Computed values

Crystal, Space group, Theory, Remark, Total magnetic moment [μB per formula unit]
Mg3 Tm1, "Pm-3m, no. 221", DFT-LDA, other calculations of this phase find no net moment, 1.22
cesium hexafluorobismuthate, "Fm-3m, no. 225", PBE0, -, 0.00
Ba6 N1 P2 Se1, "P21/c, no. 14", r2SCAN+rVV10, -, 0.97
Hg1 I6 In1 Np1, "P312, no. 149", r2SCAN+U, -, 4.00
Hf7 O16 Os1, "Fm-3m, no. 225", r2SCAN0, -, 0.00
Ir1 Ni1 Sn3, "Pnma, no. 62", r2SCAN meta-GGA, -, 0.00
Co1 Ni1 Ru1, "Pmm2, no. 25", r2SCAN meta-GGA, another spin order may be lower, 2.55
B2 Fe1 Si1 Ta4, "I4/mcm, no. 140", r2SCAN meta-GGA, -, 0.00
Ge7 Ir3, "Im-3m, no. 229", r2SCAN meta-GGA, -, 0.00
Mg2Ga2Se5, P-3m1, r2SCAN+rVV10, -, 0.00
CaTaSiO4N, C2/c, r2SCAN meta-GGA, -, 0.00
manganese orthoborate, "R32, no. 155", r2SCAN+U, -, 0.00
Bi2IrTe5, P2/m, r2SCAN+rVV10, -, 0.00
NiFeS4, P21/c, r2SCAN meta-GGA, -, 0.00
Hf2 N5 Sc3, "R-3m, no. 166", r2SCAN meta-GGA, -, 0.00
VSnS3Se, P3m1, PBE+D3(BJ), another spin order may be lower, 1.03
Co3O4, Fd-3m, vdW-DF2, in its own antiferromagnetic order, 0.00
Li3CuF6, R-3, LDA+U, other calculations of this phase find no net moment, 2.0
dolomite-type barium titanium borate, -, r2SCANh, -, 0.00
Au1 Hf1, "Pm-3m, no. 221", DFT (PBEsol), -, 0.00
C2 Re3, "P-6m2, no. 187", r2SCAN meta-GGA, -, 0.00
Bi4 Dy4 Pd2 Rh3, "P-43m, no. 215", r2SCAN meta-GGA, 4f moments left out, 0.00
Ca1 Li6 N4 Th1, "P2/m, no. 10", r2SCAN meta-GGA, -, 0.00
As1 Ru6 V5, "Immm, no. 71", r2SCAN meta-GGA, -, 0.00
Li2AcPuF8, I-4, r2SCAN+U, -, 5.00
Ag5 O6 Pb2, "C2/m, no. 12", r2SCAN meta-GGA, -, 0.00
miguelromeroite (Mn5(HAsO4)2(AsO4)2·4H2O), -, r2SCAN+U, -, 5.00
CdZnTe2, I-42d, r2SCANh, -, 0.00
Al2 Hg1 Se2, "R-3m, no. 166", vdW-DF3-opt2, -, 0.00
1T-ferrous iodide, -, HSE06 hybrid DFT, in its own antiferromagnetic order, 0.00
tetragonal dimanganese boride, -, r2SCAN meta-GGA, -, 0.1
Al8 Fe4 La1, "I4/mmm, no. 139", PBEsol+SOC, other calculations of this phase find no net moment, 5.59